Simulation summary

| compound | space group | functional | remark | result |
|---|---|---|---|---|
| Ti6Sb2N | P-3m1 | r2SCAN | - | resistivity times mean free path along worst axis 17.4 ×10⁻¹⁶ Ω m²; spin polarisation of current 2 % |
| film of Cr(110) on Ca-terminated CaTiO3(010) | - | r²SCAN+rVV10 | - | spacing 1.22 Å |
| Cu5Al | No. 65 | r2SCAN | - | width of hyperbolic range 0.00 eV; mean interband ε2 from 800 to 2500 nm 23 |
| Ti2NbO6 | No. 136 | r2SCAN | - | contrast of the reflectance between polarisations at 633 nm 4 points; mean ε2 of the transitions between bands from 800 to 2500 nm 2.7; mean absorption of a small sphere in water from 700 to 1350 nm 16.8 μm² per μm³; mean absorption of a small sphere in water from 400 to 700 nm 0.9 μm² per μm³ |
| Y(SH)S | No. 11 | r2SCAN | - | calculated least direct gap 2.52 eV |
| Fr2MgSe2 | No. 72 | r²SCAN+rVV10 | - | energy of formation -1.44 eV/atom |
| Ba2CuScO4 | No. 123 | r2SCAN | - | volume 17.0 Å³/atom |
| Co2Ni8Pt | No. 12 | r2SCAN | - | elastic constant (C46) -7.1 GPa |
| Sr2CeThP4 | P2/m | HSE06 | - | calculated band gap 1.02 eV |
| MnGaTaO6 | P42nm | r²SCAN+U | - | electron mass (in the ab plane) 0.82 m_e; electron mass (along c) 1.9 m_e |
| YIr2GaSi | No. 129 | r2SCAN | metallic, and in good metals electrons carry most of the heat | bulk over shear modulus 3.29; longitudinal sound speed 4.75 km/s; transverse sound speed 2.21 km/s; mean sound speed 2.49 km/s; Debye temperature 288 K; minimum lattice thermal conductivity 0.77 W/(m K) |
| Sn3GeTe4 | P4/mmm | r²SCAN+rVV10 | - | states at the Fermi level per eV per atom of its element (Sn 5s) 0.00; states at the Fermi level per eV per atom of its element (Sn 5p) 0.005; states at the Fermi level per eV per atom of its element (Ge 4s) 0.00; states at the Fermi level per eV per atom of its element (Ge 4p) 0.037; states at the Fermi level per eV per atom of its element (Te 5s) 0.00; states at the Fermi level per eV per atom of its element (Te 5p) 0.001 |